Task: estimate the r2SCAN+rVV10 result for Br6 Ru1 Sc4 (Pbam).
Answer: conventional cell volume (Z = 2) 621.3 Å³

Q: What does r2SCAN+rVV10 give for Al1 S1 (R3m)?
A: The conventional cell volume (hexagonal axes) is 262.0 Å³, the number of atoms in the cell is 12 and the volume per atom is 21.83 Å³.

Task: estimate the Stillinger-Weber (force field) result for S2 Se1 Te1 Zn4 (I-4).
Answer: conventional cell volume 365.0 Å³ and number of formula units Z 2

Q: What does vdW-DF-cx give for LiCa3OsO6 (R-3c)?
A: The conventional cell volume (hexagonal axes) is 786.7 Å³ and the number of atoms in the cell is 66.

Q: What does MACE-MPA-0 (machine-learned potential) give for Cd1 Pd2 Pt5 (I4/mmm)?
A: The conventional cell volume (Z = 2) is 254.7 Å³.

Task: estimate the r2SCAN meta-GGA result for TaTi5C4Si2 (P3m1).
Answer: conventional cell volume (12 atoms) 145.2 Å³

Task: estimate the DFT (PBEsol) result for Ge2 O6 Sr1 Zn1 (R-3).
Answer: conventional cell volume (hexagonal axes, Z = 3) 396.4 Å³ and volume per atom 13.21 Å³

Task: estimate the HSE06 hybrid DFT result for BaScSiF (P4/nmm).
Answer: conventional cell volume (8 atoms) 201.7 Å³